r2SCAN predicts that FePdAu [Cmcm] has a volume of the conventional unit cell (Z = 4) of 180.5 Å³.
r2SCAN gives ErTl [Pm3̄m] a volume of the conventional unit cell (2 atoms) of 52.18 Å³ and a volume per atom of 26.09 Å³.
LDA predicts that BaCu₂Ni [R3m] has a volume of the conventional unit cell (hexagonal axes) of 227.4 Å³, a number of formula units Z of 3 and a volume per atom of 18.95 Å³.
HSEsol gives double perovskite Ba₂CaTeO₆ a volume of the conventional unit cell (Z = 4) of 575.6 Å³.
rVV10 predicts that TiSnTaS₆ [P3m1] has a volume of the conventional unit cell (9 atoms) of 189.5 Å³.
PET-OMat-S (machine-learned potential) predicts that CdIn₂GeSbAs₃ [Cm] has a volume of the conventional unit cell (16 atoms) of 473.0 Å³ and a volume per atom of 29.56 Å³.
SevenNet-0 (machine-learned potential) predicts that PtIn2 [Fm-3m] has a volume of the conventional unit cell of 272.9 Å³, a number of formula units Z of 4 and a volume per atom of 22.74 Å³.
MACE-MPA-0 (machine-learned potential) predicts that lithium metagallate [P4/mmm] has a volume of the conventional unit cell of 34.68 Å³ and a number of atoms in the cell of 4.
revPBE+D3(BJ) predicts that In3P2Sb [P3m1] has a volume of the conventional unit cell of 171.2 Å³ and a number of formula units Z of 1.
r2SCAN predicts that BaCdO [P4/nmm] has a volume of the conventional unit cell of 132.2 Å³, a number of formula units Z of 2 and a volume per atom of 22.03 Å³.
r2SCAN predicts that AcPd₂Bi [Fm3̄m] has a volume of the conventional unit cell of 381.9 Å³ and a number of atoms in the cell of 16.
r2SCAN predicts that CaNi₂Sn [Pmma] has a volume of the conventional unit cell of 145.4 Å³ and a number of formula units Z of 2.